Simulation summary

Formula	Space group	Functional	Result
monoclinic LaAs$_2$P	Pm	r2SCAN meta-GGA	DOS-weighted average phonon frequency ω$_{av}$ 163 cm-1; θ$_D$ (from mean phonon frequency) 312 K; largest gap in the phonon spectrum 82 cm-1; vibrational zero-point energy 30.3 meV atom⁻¹; mass-specific isochoric heat capacity at 298 K 0.293 J/(g K)
orthorhombic BaPr$_2$NiO$_5$	Immm	r²SCAN+U	average frequency weighted by the Ba partial VDOS 78 cm-1; average frequency weighted by the Pr partial VDOS 156 cm-1; average frequency weighted by the Ni partial VDOS 211 cm-1; average frequency weighted by the O partial VDOS 351 cm-1